| compound | space group | method | result |
|---|---|---|---|
| C$_{18}$H$_{28}$N$_2$Si$_2$ | P-1, no. 2 | r2SCAN+rVV10 | cell volume V (Z = 1) 452.0 Å³ |
| Lu$_5$O$_{12}$Re$_2$ | C2/m, no. 12 | PBEsol | unit-cell volume 468.5 Å³; number of atoms in the cell 38; volume per atom 12.33 Å³ |
| BCr$_2$O$_6$V | P-1, no. 2 | r2SCAN | cell volume V 371.6 Å³; number of atoms in the cell 40 |
| B2 GaRh | - | r2SCAN+SOC | unit cell volume (Z = 1) 27.09 Å³; volume per atom 13.54 Å³ |
| Li3Cu4F12 | Im-3 | r2SCAN | unit-cell volume 407.0 Å³; number of atoms in the cell 38 |
| HoCu2Si2 | I4/mmm | r2SCAN | volume of the conventional unit cell (Z = 2) 153.9 Å³ |
| LiNaO$_4$Ta$_2$ | P-3m1, no. 164 | PET-MAD-S 1.6 (machine-learned potential) | conventional cell volume 81.34 Å³; number of formula units Z 1 |
| Se$_2$Si | Cmc2$_1$, no. 36 | r2SCAN+rVV10 | cell volume V 305.9 Å³; number of formula units Z 4 |
| LaPbRuSi | P2$_1$/m, no. 11 | r2SCAN | unit cell volume 179.6 Å³; number of formula units Z 2 |
| Zr2VRu3Si3 | Amm2 | PBEsol | cell volume (Z = 2) 267.3 Å³ |
| Al$_6$MoTi | P4/mmm, no. 123 | r2SCAN | volume of the unit cell 121.1 Å³; number of atoms in the cell 8 |
| Cu3Au-type HfIr$_3$ | - | PBEsol | cell volume V 60.40 Å³; number of formula units Z 1 |
| β′-AgMg | - | r2SCAN | cell volume V (2 atoms) 36.09 Å³ |
| hcp Hf | P63/mmc | PBE | unit cell volume 44.91 Å³; number of atoms in the cell 2; volume per atom 22.45 Å³ |
| Fe$_2$Pd$_3$Pt$_3$ | P4mm, no. 99 | EAM (force field) | unit-cell volume (8 atoms) 111.1 Å³ |
| Pb2HfNbO6 | P4/mmm | MACE-MPA-0 (machine-learned potential) | unit-cell volume 141.4 Å³; number of formula units Z 1; volume per atom 14.14 Å³ |
| CeCuPb | P6$_3$/mmc, no. 194 | PBEsol | volume of the conventional unit cell 137.7 Å³; number of formula units Z 2; volume per atom 22.95 Å³ |
| Sc2AlB2 | P63/mmc | r2SCAN+rVV10 | cell volume V 142.5 Å³; number of formula units Z 2 |
| Hf$_3$Mo$_2$Pd | Cmmm, no. 65 | r2SCAN | unit cell volume (12 atoms) 216.4 Å³ |
| MoO$_6$W | P4/nmm, no. 129 | PET-MAD-S 1.6 (machine-learned potential) | cell volume 225.4 Å³; number of formula units Z 2 |
| Li$_2$NbS$_6$Sb | R3, no. 146 | PBE | unit cell volume (hexagonal axes) 604.5 Å³; number of formula units Z 3 |
| Al$_3$GaIn$_4$Zr$_8$ | I4/mmm, no. 139 | PET-MAD-S 1.6 (machine-learned potential) | cell volume 655.7 Å³; number of formula units Z 2 |
| AgAu$_2$CuSc$_2$ | I4/mmm, no. 139 | N12 | unit cell volume (Z = 4) 415.7 Å³ |
| PdPt$_2$Y | P4/mmm, no. 123 | MS2 | volume of the conventional unit cell 67.35 Å³; number of atoms in the cell 4; volume per atom 16.84 Å³ |